Calculated properties

RPA+ on HSE06's orbitals run on WS2, N_i migration, bulk 2H, q = -1 (remark: The program warned of gap_may_close; this method missed its lab check) finished: barrier height for (0 0 1) in-plane migration = 2.91 eV
r²SCAN with spin–orbit coupling run on KOH (P2_1/c, No. 14), holes finished: largest ratio of power factor to scattering time at 300 K = 11 ×10¹⁰ W/(m K² s), largest ratio of power factor to scattering time at 600 K = 17 ×10¹⁰ W/(m K² s), largest ratio of power factor to scattering time at 900 K = 19 ×10¹⁰ W/(m K² s)
DFT (r2SCAN) run on (100) SrMgF4 surface (Cmcm, No. 63), SrMgF4 termination above SrMgF4 finished: outward displacement of the outermost Mg atoms relative to the slab centre = -0.15 Å, outward displacement of the outermost Sr atoms relative to the slab centre = -0.11 Å
r²SCAN+U and HSE06 run on CuCo(PO4)2 (P2_1/m, No. 11) finished: highest LO frequency of the IR-active modes = 1209 cm-1
r²SCAN+rVV10 run on Ir2Si(001) (Pnma) with a WC(10-11) (P-6m2) overlayer finished: work of separation (WoS) = 4.72 J/m2, shortest nearest-neighbour distance across the interface = 2.14 Å, work function of WC minus that of Ir2Si = -0.92 eV
r²SCAN+U run on Sr4V4O11 (Pm) finished: modulus of rigidity = 79.1 GPa, elastic modulus (E) = 200 GPa, Poisson's ratio σ = 0.27, theoretical density = 5.13 g/cm3, hydrostatic bulk modulus = 141 GPa, Ranganathan–Ostoja-Starzewski anisotropy index = 0.21
DFT (r2SCAN) run on PbTa3(PO4)6 (R3, No. 146) finished: electric field gradient Vzz at Pb = 1.39 ×10²¹ V/m², quadrupole asymmetry parameter for lead = 0.00
DFT (r2SCAN) run on In2O(AsO4) (P-1) finished: formation energy from the elements = -1.6 eV per atom